Computed values

When AsS (P2₁2₁2₁) is calculated with r²SCAN+rVV10 shifted to the HSE06 gap, the refractive index n_a at 589 nm is 2.97, the b-axis refractive index at 589 nm is 2.86 and the c-axis refractive index at 589 nm is 2.52. When AsS (realgar, P21/c) is measured, the refractive index is 2.684 (at 589 nm, biaxial crystal) and the refractive index is 2.6 (at 589 nm, single value). We ran r²SCAN+rVV10 shifted to the HSE06 gap on AlPoCl (Pnnm) and found that its refractive index n_a at 589 nm is 2.48, its b-axis refractive index at 589 nm is 2.35 and its c-axis refractive index at 589 nm is 2.75. When AlTe₂Tl (C2/m) is calculated with r²SCAN+rVV10 shifted to the HSE06 gap, the n (λ = 589 nm, E at 9° to a) is 3.59, the b-axis refractive index at 589 nm is 3.60 and the refractive index at 589 nm nearly normal to the ab plane is 3.76. We ran r²SCAN shifted to the HSE06 gap on BCsGaHO₉P₂ (P2₁/c) and found that its b-axis refractive index at 589 nm is 1.60, its n (λ = 589 nm, E at 49° to a) is 1.60 and its refractive index at 589 nm at 35° to the c axis is 1.61. We ran r²SCAN shifted to the HSE06 gap on HgO₆OsSr₂ (R3) and found that its index of refraction at 589 nm for light polarized perpendicular to the c-axis is 1.67 and its c-axis refractive index at 589 nm is 1.96. When α-ErLiO₂ is calculated with r²SCAN shifted to the HSE06 gap, the index of refraction at 589 nm for light polarized perpendicular to the c-axis is 1.85 and the c-axis refractive index at 589 nm is 1.87.